Simulation summary

With r2SCAN, we obtain for Mg5Pd4Zn4 (space group #87) an elastic constant (C16) of 3.3 GPa. With r2SCAN+rVV10, we obtain for SrLaBi (space group #139) an elastic constant (C11) of 58.9 GPa, an elastic constant (C12) of 18.5 GPa, an elastic constant (C13) of 22.5 GPa, an elastic constant (C33) of 81.0 GPa, an elastic constant (C44) of 25.0 GPa and an elastic constant (C66) of 28.4 GPa. With r2SCAN, we obtain for ZrWAl (space group #74) an elastic constant (C11) of 315 GPa, an elastic constant (C12) of 93.2 GPa, an elastic constant (C13) of 115 GPa, an elastic constant (C22) of 266 GPa, an elastic constant (C23) of 125 GPa and an elastic constant (C33) of 257 GPa. With r2SCAN, we obtain for Er2AlSi2 (space group #71) an elastic constant (C44) of 68.7 GPa, an elastic constant (C55) of 91.7 GPa and an elastic constant (C66) of 66.4 GPa.